Simulation summary

Compound & Space group & Method & Result \\
\hline
CaPd2Ag & P4/mmm & r2SCAN & average Bader volume of Ca 11.7 Å³; average Bader volume of Pd 20.3 Å³; average Bader volume of Ag 18.7 Å³ \\
CoP2O7 & P21 & r²SCAN+U & average Bader volume of P 2.8 Å³ \\
CaLaPdSi3 & Fmmm & r2SCAN & average Bader volume of Ca 14.1 Å³; average Bader volume of La 22.1 Å³; average Bader volume of Pd 25.5 Å³; average Bader volume of Si 22.4 Å³ \\
LaNbMnGe2 & I-4m2 & r2SCAN & average Bader volume of La 22.1 Å³; average Bader volume of Nb 18.0 Å³; average Bader volume of Mn 15.2 Å³; average Bader volume of Ge 23.5 Å³ \\
Sc6Cu5Ge & Immm & r2SCAN & average Bader volume of Sc 11.6 Å³; average Bader volume of Cu 22.1 Å³; average Bader volume of Ge 26.9 Å³ \\
Ba6Ag5Au & Cmmm & r2SCAN & average Bader volume of Ba 29.6 Å³; average Bader volume of Ag 37.1 Å³; average Bader volume of Au 39.0 Å³ \\
Ti3Co5P4 & Pm & r2SCAN & average Bader volume of Ti 9.2 Å³; average Bader volume of Co 10.8 Å³; average Bader volume of P 14.9 Å³ \\
Ru4O3F9 & P1 & r2SCAN & average Bader volume of Ru 11.2 Å³; average Bader volume of O 12.6 Å³; average Bader volume of F 12.3 Å³ \\
MoRh2Pt & Amm2 & r2SCAN & average Bader volume of Mo 12.4 Å³; average Bader volume of Rh 14.4 Å³; average Bader volume of Pt 16.4 Å³ \\
Mg2NiSbO6 & P21/m & r²SCAN+U & average Bader volume of Mg 4.9 Å³; average Bader volume of Ni 7.8 Å³; average Bader volume of Sb 8.7 Å³; average Bader volume of O 12.4 Å³ \\
LaPdAl4 & Cmcm & r2SCAN & average Bader volume of La 22.4 Å³; average Bader volume of Pd 31.8 Å³; average Bader volume of Al 15.7 Å³ \\
C11H12Br2N2Pd & P-1 & r²SCAN+rVV10 & average Bader volume of N 11.6 Å³; average Bader volume of H 6.0 Å³; average Bader volume of Pd 21.3 Å³; average Bader volume of C 10.7 Å³; average Bader volume of Br 37.4 Å³ \\
RhPd6Ag & C2/m & r2SCAN & average Bader volume of Rh 14.8 Å³; average Bader volume of Pd 15.2 Å³; average Bader volume of Ag 14.9 Å³ \\
Ag2Au5Zn2In & P4/mbm & r2SCAN & average Bader volume of Ag 18.0 Å³; average Bader volume of Au 20.6 Å³; average Bader volume of Zn 11.6 Å³; average Bader volume of In 16.6 Å³ \\
Ag3Mg(AsO4)2 & P1 & r2SCAN & average Bader volume of Ag 19.9 Å³; average Bader volume of Mg 5.1 Å³; average Bader volume of As 7.8 Å³; average Bader volume of O 15.6 Å³ \\
Sc2NiPdC & P4/mmm & r2SCAN & average Bader volume of Sc 10.6 Å³; average Bader volume of Ni 14.7 Å³; average Bader volume of Pd 26.4 Å³; average Bader volume of C 12.5 Å³ \\
FeIr3 & C2/m & r2SCAN & average Bader volume of Fe 9.5 Å³; average Bader volume of Ir 15.2 Å³ \\
FePd3Pt4 & I4/mmm & r2SCAN & average Bader volume of Fe 9.6 Å³; average Bader volume of Pd 14.2 Å³; average Bader volume of Pt 16.7 Å³ \\
(NH4)2C8O4F4 & C2/m & r²SCAN+rVV10 & average Bader volume of C 7.3 Å³; average Bader volume of H 2.4 Å³; average Bader volume of O 15.5 Å³; average Bader volume of N 14.4 Å³; average Bader volume of F 14.8 Å³ \\
La2Pt6Si & C2/m & r2SCAN & average Bader volume of La 18.8 Å³; average Bader volume of Pt 20.3 Å³; average Bader volume of Si 9.7 Å³ \\
Ca3Zn2Al4 & C2/m & r2SCAN & average Bader volume of Ca 14.4 Å³; average Bader volume of Zn 27.7 Å³; average Bader volume of Al 24.9 Å³ \\
Sc2ZnN & Cmcm & r2SCAN & average Bader volume of Sc 11.0 Å³; average Bader volume of Zn 23.8 Å³; average Bader volume of N 14.4 Å³ \\
TlFeS2 & C2/m & r2SCAN & average Bader volume of Tl 30.4 Å³; average Bader volume of Fe 11.2 Å³; average Bader volume of S 28.3 Å³ \\
Mn3CoRh2As3 & Amm2 & r2SCAN & average Bader volume of Mn 11.1 Å³; average Bader volume of Co 11.9 Å³; average Bader volume of Rh 16.7 Å³; average Bader volume of As 17.1 Å³ \\
La2Co2Ga & Immm & r2SCAN & average Bader volume of La 23.1 Å³; average Bader volume of Co 19.0 Å³; average Bader volume of Ga 20.4 Å³ \\
Hf2Ru5B2As & P4/mbm & r2SCAN & average Bader volume of Hf 12.1 Å³; average Bader volume of Ru 15.5 Å³; average Bader volume of B 7.7 Å³; average Bader volume of As 14.4 Å³ \\
KTl2GaF6 & Fm-3m & r2SCAN & average Bader volume of K 16.7 Å³; average Bader volume of Tl 29.4 Å³; average Bader volume of Ga 6.4 Å³; average Bader volume of F 14.5 Å³ \\
Na2LiUBr6 & P21/c & r²SCAN+U & average Bader volume of Na 10.6 Å³; average Bader volume of Li 4.1 Å³; average Bader volume of U 22.6 Å³; average Bader volume of Br 40.8 Å³ \\
K3Y2ScSe6 & C2/m & r²SCAN+rVV10 & average Bader volume of K 21.1 Å³; average Bader volume of Y 15.2 Å³; average Bader volume of Sc 11.1 Å³; average Bader volume of Se 37.8 Å³ \\
SrPbTi2O6 & Amm2 & r2SCAN & average Bader volume of Sr 15.7 Å³; average Bader volume of Pb 19.1 Å³; average Bader volume of Ti 6.9 Å³; average Bader volume of O 12.5 Å³ \\
Sc5PdCu4 & P4/mmm & r2SCAN & average Bader volume of Sc 11.4 Å³; average Bader volume of Pd 24.9 Å³; average Bader volume of Cu 22.3 Å³ \\
Na3Cr2MoO6 & C2/m & r²SCAN+U & average Bader volume of Na 7.5 Å³; average Bader volume of Cr 7.9 Å³; average Bader volume of Mo 12.5 Å³; average Bader volume of O 12.9 Å³ \\